DFT results

Compound; Symmetry; Theory; Remark; Magnetic moment per formula unit [μB]
CrInS5Zn2; #156; r2SCAN+rVV10; the magnetic order is undecided; 3.00
F5K3Ni; #127; r2SCAN meta-GGA; another spin order may be lower; 2.00
Fe4SnGe7; Amm2; DFT (PBEsol); another spin order may be lower; 4.55
CaCrIrO6; #163; r2SCAN meta-GGA; -; 0.00
CsCu3S3; P-62m; r2SCAN+rVV10; -; 0.00
Be15Ni8Ta6; #225; r2SCAN meta-GGA; -; 0.00
CoGaGe; #129; WC; other calculations of this phase find no net moment; 0.52
Cd2SSe2Zn; #36; HSE06+D3; -; 0.00
Ba6CeO8; #225; r2SCAN meta-GGA; -; 0.00
Ac2HfMgSe6; #14; r2SCAN+rVV10; -; 0.00
TeY; #187; r2SCAN+rVV10; -; 0.8
CsORb; #166; r2SCAN+rVV10; -; 0.00
BiGdRh; #62; DFT (PBE); -; 0.00
Ag5VZn4; #123; DFT (PBEsol); -; 0.41
Cu7In8PbTe16; #82; HSEsol; -; 0.00
AsClCoMg; #156; HSE06 hybrid DFT; another spin order may be lower; 1.78